{"formula": "TaYC₂", "sg": "R3̄m, rhombohedral", "xc": "DFT (r2SCAN)", "C11 [GPa]": 434, "C12 [GPa]": 103, "C13 [GPa]": 117, "C33 [GPa]": 445, "C44 [GPa]": 170, "C14 [GPa]": 20.4}
{"formula": "Al₂GaNi₅", "sg": "Cmmm, orthorhombic", "xc": "DFT (r2SCAN)", "C44 [GPa]": 103, "C55 [GPa]": 115, "C66 [GPa]": 130}
{"formula": "Cs₂GeF₆", "sg": "Fm3̄m, cubic", "xc": "DFT (r2SCAN)", "C11 [GPa]": 27.5, "C12 [GPa]": 14.2, "C44 [GPa]": 7.1}
{"formula": "AuSnAs", "sg": "C2", "xc": "r2SCAN+rVV10", "C44 [GPa]": 54.3, "C55 [GPa]": 45.6, "C66 [GPa]": 17.1, "C15 [GPa]": -22.0, "C25 [GPa]": -10.3, "C35 [GPa]": -46.3}
{"formula": "Cs3SnPSe7", "sg": "P-1", "xc": "r2SCAN+rVV10", "C45 [GPa]": -1.1, "C46 [GPa]": 0.7, "C56 [GPa]": 0.9}
{"formula": "MnC₄H₄O₄·4H₂O", "sg": "P1̄, triclinic", "xc": "r2SCAN+U+rVV10", "C11 [GPa]": 66.9, "C12 [GPa]": 30.1, "C13 [GPa]": 43.2, "C22 [GPa]": 41.1, "C23 [GPa]": 31.9, "C33 [GPa]": 93.5}
{"formula": "AgInSe₂O₈", "sg": "R3̄, rhombohedral", "xc": "DFT (r2SCAN)", "C15 [GPa]": -0.4}
{"formula": "KC₂O₄N₅·2H₂O", "sg": "P1, triclinic", "xc": "r2SCAN+rVV10", "C44 [GPa]": 10.2, "C55 [GPa]": 7.2, "C66 [GPa]": 15.9, "C14 [GPa]": -0.4, "C15 [GPa]": 3.3, "C16 [GPa]": -8.1}